formula, space group, theory, result
ScPdSn2, I4/mmm, r2SCAN, volume of the unit cell 332.6 Å³; number of formula units Z 4
BaO₆SrTi₂, I4mm, PBEsol, volume of the unit cell (20 atoms) 244.9 Å³
Ta2MoTc, Fm-3m, r2SCAN, volume of the unit cell 260.5 Å³; number of atoms in the cell 16
B₄N₄NiPd₃Sr₄, P4̄2m, r2SCAN, volume of the unit cell (16 atoms) 230.1 Å³